We ran r²SCAN on Co incorporated on the Al site (Co_{Al}) in melt-quenched amorphous Hf₁₂.₅Al₂₅O₆₂.₅ (average over sites) (remark: the same calculation in HSE06 failed its lab check; a learned potential made the glass) and found that its (1+/0) charge transition level above the VBM is 0.39 eV, its acceptor ionization energy (0/1−) is 1.99 eV and its (1−/2−) charge transition level above the VBM is 4.15 eV. We ran r²SCAN on tetragonal BiCePd₆ (space group #123) and found that its lightness (L*) is 77, its CIELAB a* (+ red, − green) is -1, its CIELAB b* (+ yellow, − blue) is -2 and its colour coordinate C* (CIELAB) is 2. We ran the study of adsorption in the RPA (on RPBE's orbitals and structures) on the (101̄0) hexagonal Al₂Pd₃Zr₃ surface (space group #193) and found that its RPA energy of atop CO relative to its most stable non-atop site is 0.51 eV and its random-phase approximation (RPA) energy of atop-bound H minus that at its lowest-energy alternative site is 0.50 eV. When K2Hg2Te2Se (space group C2/m) is calculated with r²SCAN+rVV10, the conduction-band effective mass is 0.27 m_0.